First-principles data

When interstitial Ga in chalcopyrite CuGaS2 in I-42d (in the growth that favours it most) is calculated with r2SCAN with HSE06 band edges, the ΔHf (EF = E_VBM + Eg/2) is 3.33 eV. We ran r2SCAN with HSE06 band edges on hydrogen in an interstitial position (H_i) in cubic RuTe2 (in the growth limit that most favours this defect) and found that its ΔHf (EF = E_VBM + Eg/2) is 0.65 eV. When a sulfur atom occupying an oxygen lattice site (S_O) in C16H12K2O6 in #14 (defect on 4e at 0.42, 0.24, 0.42, at the chemical potentials of the phases the host would decompose to) is calculated with r2SCAN+rVV10 with HSE06 band edges (remark: Its formation energy is below zero at every Fermi level, so either the crystal takes up this defect in bulk, or a competing phase that would limit it isn't listed), the ΔHf (EF = E_VBM + Eg/2) is -0.30 eV. When Zr on Y's site in YSc3Se6 in P21/m (in the growth that favours it most) is calculated with r2SCAN with HSE06 band edges, the ΔHf (EF = E_VBM + Eg/2) is 0.31 eV. We ran r2SCAN with HSE06 band edges on a silicon vacancy defect (Vac_Si) in thortveitite-type Lu2Si2O7 (in the growth limit that most favours this defect) and found that its ΔHf (EF = E_VBM + Eg/2) is 6.19 eV. When a vanadium atom occupying a magnesium lattice site in Mg3TeSe2 in #9 (at (0.03, 0.41, 0.02) on Wyckoff site 4a, growth optimized to form this defect) is calculated with r2SCAN+rVV10 with HSE06 band edges, the ΔHf (EF = E_VBM + Eg/2) is 1.20 eV. When antisite chlorine on the oxygen sublattice (Cl_O) in Tm4O4(BO3)Cl in #14 (Wyckoff site 4e at 0.18, 0.12, 0.28, growth conditions giving the lowest defect formation energy) is calculated with r2SCAN with HSE06 band edges, the ΔHf (EF = E_VBM + Eg/2) is 1.50 eV. We ran r2SCAN with HSE06 band edges on a boron vacancy defect (Vac_B) in CaB4S7 in #31 (4b site (0.25, 0.17, 0.39), under growth conditions most favorable to the defect) (remark: further charges may be stable) and found that its ΔHf (EF = E_VBM + Eg/2) is 1.20 eV. When an oxygen vacancy defect (Vac_O) in Cs3Y(PO4)2 in #4 (at (0.43, 0.32, 0.99) on Wyckoff site 2a, growth optimized to form this defect) is calculated with r2SCAN with HSE06 band edges (remark: further charges may be stable), the ΔHf (EF = E_VBM + Eg/2) is 0.82 eV. We ran r2SCAN with HSE06 band edges on antisite arsenic on the aluminum sublattice (As_Al) in Ga7AlAs8 in #216 (in the growth limit that most favours this defect) (remark: further charges may be stable) and found that its ΔHf (EF = E_VBM + Eg/2) is 1.48 eV. We ran r2SCAN+rVV10 with HSE06 band edges on a lithium atom occupying a mercury lattice site (Li_Hg) in MgHgCd2Se4 in #121 (in the growth limit that most favours this defect) and found that its ΔHf (EF = E_VBM + Eg/2) is 0.39 eV. We ran r2SCAN with HSE06 band edges on a tungsten atom occupying a zinc lattice site (W_Zn) in zinc-blende ZnSe (in the growth limit that most favours this defect) and found that its ΔHf (EF = E_VBM + Eg/2) is 3.44 eV. We ran r2SCAN with HSE06 band edges on antisite aluminum on the yttrium sublattice (Al_Y) in Y4Al2O9 in #14 (Wyckoff site 4e at 0.02, 0.1, 0.31, growth conditions giving the lowest defect formation energy) (remark: further charges may be stable) and found that its ΔHf (EF = E_VBM + Eg/2) is 1.98 eV. We ran r2SCAN+rVV10 with HSE06 band edges on interstitial arsenic (As_i) in In2AlAs3 in #119 (in the growth limit that most favours this defect) and found that its ΔHf (EF = E_VBM + Eg/2) is 2.82 eV. We ran r2SCAN with HSE06 band edges on N on O's site in CaSc2O4 in Fd-3m (in the growth that favours it most) (remark: further charges may be stable) and found that its ΔHf (EF = E_VBM + Eg/2) is 1.91 eV. We ran r2SCAN+rVV10 with HSE06 band edges on a tellurium vacancy defect (Vac_Te) in Cu2HgGeTe2Se2 in #5 (in the growth limit that most favours this defect) and found that its ΔHf (EF = E_VBM + Eg/2) is 1.55 eV. We ran r2SCAN+rVV10 with HSE06 band edges on an iron atom occupying a zinc lattice site (Fe_Zn) in Cd3ZnTe4 in #121 (in the growth limit that most favours this defect) and found that its ΔHf (EF = E_VBM + Eg/2) is 0.39 eV. We ran r2SCAN with HSE06 band edges on interstitial O in scheelite-type YVO4 in I41/a (in the growth that favours it most) and found that its ΔHf (EF = E_VBM + Eg/2) is 2.94 eV. When Dy on Y's site in Y2TeSe2 in Immm (in the growth that favours it most) is calculated with r2SCAN+rVV10 with HSE06 band edges, the ΔHf (EF = E_VBM + Eg/2) is 0.07 eV. When a sulfur atom occupying a phosphorus lattice site (S_P) in HgP2 in #96 (8b site (0.02, 0.02, 0.63), under growth conditions most favorable to the defect) is calculated with r2SCAN with HSE06 band edges, the ΔHf (EF = E_VBM + Eg/2) is 0.71 eV. We ran r2SCAN with HSE06 band edges on antisite hafnium on the scandium sublattice (Hf_Sc) in CuScHfS4 in #74 (in the growth limit that most favours this defect) (remark: further charges may be stable; Its formation energy is below zero at every Fermi level, so either the crystal takes up this defect in bulk, or a competing phase that would limit it isn't listed) and found that its ΔHf (EF = E_VBM + Eg/2) is -0.65 eV. When an oxygen vacancy defect (Vac_O) in Y2(CO3)3 in #199 (12b site (0.48, 0, 0.25), under growth conditions most favorable to the defect) is calculated with r2SCAN with HSE06 band edges, the ΔHf (EF = E_VBM + Eg/2) is 2.29 eV. We ran r2SCAN+rVV10 with HSE06 band edges on a manganese atom occupying a tungsten lattice site (Mn_W) in 2H-WSe2 (in the growth limit that most favours this defect) and found that its ΔHf (EF = E_VBM + Eg/2) is 1.58 eV. We ran r2SCAN with HSE06 band edges on an oxygen vacancy defect (Vac_O) in CaAl2O4 in #14 (Wyckoff site 4e at 0.49, 0.66, 0.56, growth conditions giving the lowest defect formation energy) (remark: further charges may be stable) and found that its ΔHf (EF = E_VBM + Eg/2) is -0.43 eV.